{"compound": "C26H24N2O10S2Zn", "space_group": "P-1, No. 2", "method": "r2SCAN+rVV10", "Vzz at the N nucleus [×10²¹ V/m²]": -7.39, "N quadrupolar asymmetry parameter ηQ": 0.09, "magnitude of CQ(N) [MHz]": 3.65, "highest pure quadrupole resonance frequency of nitrogen [MHz]": 2.83, "Vzz at the Zn nucleus [×10²¹ V/m²]": -4.91, "Zn quadrupolar asymmetry parameter ηQ": 0.25}